Simulation summary

With PBEsol, we obtain for YLuZr2Co2Ni2Al2 (Pmm2, no. 25) a volume of the conventional unit cell of 165.1 Å³ and a number of atoms in the cell of 10.

Calculations on Mn2Cu3 (I4/mmm, no. 139) with MACE-MPA-0 (machine-learned potential) yield a volume of the unit cell (Z = 2) of 130.8 Å³ and a volume per atom of 13.08 Å³.